First-principles data

Calculations on ZnSc2CrO6 in Pmc21 with r2SCAN+U (remark: the magnetic order is undecided) yield a maximum magnetic moment on an individual atom of 1.64 Bohr magnetons, a magnetization of 0.21 T and an energetic preference for ferromagnetism over the lowest-lying alternative ordering of 0.0 meV per magnetic atom.

Calculations on Zn4TeSe2S in I-42m with r2SCAN yield a longitudinal piezoelectric e constant maximised over direction of 0.01 C/m², a maximum longitudinal piezoelectric strain coefficient of 0.2 pC/N, a largest shear piezoelectric modulus d of 0.4 pC/N, a magnitude of the piezoelectric charge constant under hydrostatic pressure of 0.0 pC/N, a longitudinal piezoelectric g constant maximised over direction of 1.8 mV m/N and a largest squared electromechanical coupling coefficient for thickness vibration of 0.0 %.

Calculations on Ca2AlO4 in I4/mmm with r2SCAN yield an enthalpy of formation of -2.95 eV/atom.

With r2SCAN, we obtain for the CeNiAs (0001) surface in P-6m2 (terminated by Ce over NiAs and, on the other side, terminated by NiAs over Ce) a surface energy averaged over both terminations of 1.58 J/m^2 and an average tensile surface stress (τ11 + τ22)/2 of 1.1 N/m.

With r2SCAN+U, we obtain for Ni4B2S6O25 in P-3 a hull distance of 0.0 meV per atom and a ρ of 3.45 g/cm³.

With HSE06, we obtain for HfCo2In in Fm-3m a N(E) within ~0.2 eV of EF of 0.407 states/eV per atom, a spin polarization near the Fermi level of -45.03 % and a highest spin moment of any atom of 1.840 Bohr magnetons.

With HSE06, we obtain for the Ca6SeTe5 (010) surface in C2/m (13.2 Å film) a VBM depth below vacuum of 4.89 eV.

Calculations on the Al(2p) photoemission peak of AgAlS2 in P3m1 (reference: aluminium, in space group 225) with r2SCAN yield a binding energy EB (E_VBM = 0) of 73.12 eV, a core-level binding energy shift of 0.42 eV, an initial-state CLS of -0.54 eV and a final-state relaxation component of ΔBE of 0.97 eV.

With PET-OMAD-S (machine-learned potential), we obtain for Li2HfS2Se in C2/m a cell volume per atom of 20.2 Å³ per atom.

With SOGGA, we obtain for CsAlTe2 in C2 a calculated lowest direct bandgap of 2.248 eV.

With PBEsol, we obtain for Au3Al5 in Pmmm a cell volume per atom of 16.1 Å³ per atom.

With HSE06, we obtain for Ca3CuN2O in P4/mmm a N(E) within ~0.2 eV of EF of 0.388 states/eV per atom, a shear modulus (VRH average) of 46.14 GPa, a polycrystalline Young's modulus (Hill) of 119.3 GPa, a second-order elastic constant C11 of 130.7 GPa, a second-order elastic constant C12 of 86.07 GPa and a second-order elastic constant C13 of 51.03 GPa.

With HSE06 with spin–orbit coupling, we obtain for Ge/Hg0.125Mg0.875S0.75Se0.125Te0.125 grown on In0.3125Ga0.6875As(110) (remark: this method failed a lab check: barrier for electrons) a conduction band offset ΔEc (positive if lower in the first layer) of 0.292 eV.

With r2SCAN with spin–orbit coupling, we obtain for CeY2UO8 in Pmmm a r2SCAN-calculated gap including spin-orbit effects of 1.59 eV.

Calculations on BaSCl in Immm with r2SCAN+rVV10 shifted to the HSE06 gap yield an E_onset (direct absorption, α = 1/μm) of 5.18 eV, a calculated onset energy in excess of the band gap Eg of 1.75 eV, an E_onset (direct absorption, α = 10/μm) of 5.39 eV, an optical absorption coefficient for vertical transitions at a wavelength of 589 nm of 0.00 per μm and an ideal PCE at 0.5 μm absorber thickness (direct transitions only) of 0.1 %.

With r2SCAN, we obtain for MgGeB2O6 in C2/c (at 600 K) a lattice thermal conductivity (κl) along [100] of 7.3 W/m·K, a lattice thermal conductivity along the b axis of 5.8 W/m·K and a lattice part of the thermal conductivity along c of 6.8 W/m·K.

With r2SCAN+U, we obtain for VB4O7 in Cmcm (at 600 K) a cutoff frequency for 50% of the phonon heat transport of 123 cm^-1 and a cutoff frequency for 90% of the phonon heat transport of 455 cm^-1.

Calculations on ZnP in P-1 (at 600 K) with r2SCAN yield a lattice thermal conductivity κL of 2.9 W/m·K, an isotopically pure lattice thermal conductivity of 2.9 W/m·K, a lattice thermal conductivity κL for 100 nm grains of 2.0 W/m·K, a lattice contribution to the thermal diffusivity of 1.3 mm²/s, a heat capacity at constant volume (Cv) of 2.21 MJ/(m³ K) and a Cv-weighted anharmonic phonon linewidth as % of frequency of 6.1.

With r2SCAN, we obtain for LaPtAg in Cmcm an average imaginary part of the interband relative permittivity (800–2500 nm) of 24.

With r2SCAN, we obtain for LaAlO3 in P-1 a hull distance of 99 meV per atom, a cohesive energy of 6.73 eV/atom and a ρ of 4.67 g/cm³. Experimentally, LaAlO3 (perovskite, R-3c) has a density of 6.532 g/cm³ (from unit-cell volume).

With PET-MAD-S 1.6 (machine-learned potential), we obtain for BaClBr in P4/nmm a cell volume per atom of 35.6 Å³ per atom.

Calculations on CaFeNiGe2 in I-4m2 with r2SCAN with spin–orbit coupling yield a MCA constant of -0.78 MJ/m³ and a magnetocrystalline anisotropy energy of -0.41 meV per magnetic atom.

Calculations on holes in Ga2SnSe4 in Cccm with r2SCAN with spin–orbit coupling yield a maximum power factor divided by relaxation time at 300 K of 8.0 ×10¹⁰ W/(m K² s), a maximum power factor divided by relaxation time at 600 K of 20 ×10¹⁰ W/(m K² s) and a maximum power factor divided by relaxation time at 900 K of 29 ×10¹⁰ W/(m K² s).

Calculations on MgThSe3 in Cmcm with r2SCAN shifted to the HSE06 gap yield a calculated onset energy in excess of the band gap Eg of 1.07 eV, an E_onset (direct absorption, α = 10/μm) of 3.01 eV, an optical absorption coefficient for vertical transitions at a wavelength of 589 nm of 0.012 per μm and an ideal PCE at 0.5 μm absorber thickness (direct transitions only) of 6.2 %.

Calculations on Zr4NiCuP2 in Pm with r2SCAN yield a Ni–P nearest-neighbor distance of 2.30 Å, a Cu–P nearest-neighbor distance of 2.33 Å, a Zr–Ni nearest-neighbor distance of 2.68 Å and a Zr–P nearest-neighbor distance of 2.69 Å.

With r2SCAN+rVV10, we obtain for Sr3LaY3Te8 in R-3m a CIE L* of 54, a colour parameter a* of -3, a colour coordinate b* of -11 and a C*ab of 12.

Calculations on V2Mo2O11 in R-3m with r2SCAN+rVV10 yield a hull distance of 117 meV per atom, a cohesive energy of 5.72 eV/atom and a ρ of 3.80 g/cm³.

Calculations on RbScS2 in R-3m (on the lattice of RbYS2) with PET-OMAD-S (machine-learned potential) yield a lowest Γ-point phonon frequency excluding acoustic modes (imaginary reported as negative) of 67.93 cm^-1.

With r2SCAN, we obtain for InAlMoO6 in P42nm (at 300 K) a lattice thermal conductivity (κl) along [100] of 8.2 W/m·K, a lattice thermal conductivity along the b axis of 8.2 W/m·K and a lattice part of the thermal conductivity along c of 6.7 W/m·K.

Calculations on a 2D sheet of Sc2CF2 in R-3m (1 layer) with rev-vdW-DF2 yield a surface EA of 4.16 eV.

With r2SCAN, averaged at 300 K, over all directions, we obtain for Mg2Ge3O8 in C2/m an average hole effective mass of 4.47 m_e.

With r2SCAN+rVV10, we obtain for ZrSeS2 in P21/m a shear modulus of 24.1 GPa, a Young modulus of 60.1 GPa, a Poisson's ratio of 0.25, a ρ of 4.37 g/cm³, a modulus of hydrostatic compression of 35.0 GPa and a universal anisotropic index of 2.0.